Zn replacing Al in Al$_{17}$O$_{21}$N$_{3}$ in P1, triclinic was studied in r2SCAN, against HSE06's band edges, where its acceptor level above the VBM equals 1.32 eV, its deepest defect level measured from the nearest band edge equals 1.32 eV, its defect-related photoluminescence (PL) peak energy equals 3.17 eV and its defect capture barrier E$_{b}$ (classical) equals 1.81 eV.